Simulation summary

At the hybrid DFT (HSE06) level, LiBrF6 in C2/m shows a theoretical least direct gap of 4.86 eV and a theoretical band gap with spin-orbit coupling of 4.68 eV. At the r²SCAN with spin–orbit coupling level, n-type carriers in Ca$_{3}$Rh(CN)$_{3}$ in P6$_{3}$/m (remark: The undoped crystal's own electrons and holes change the coefficient by 10 μV/K or more up to 10¹⁹ per cm³ at 900 K, and the second set's often at heavier doping and lower temperature too. Those values hang on the gap, and on giving electrons and holes the same relaxation time. r2SCAN usually makes a gap too narrow. HSE06 gives these bands a gap of 1.29 eV) shows a highest power factor over relaxation time (300 K) of 4.1 ×10¹⁰ W/(m K² s), a highest power factor over relaxation time (600 K) of 11 ×10¹⁰ W/(m K² s) and a highest power factor over relaxation time (900 K) of 20 ×10¹⁰ W/(m K² s).